Formula	Space group	Method	Average volume per atom [Å³/atom]
IrSeI	C2/m	rev-vdW-DF2	25.1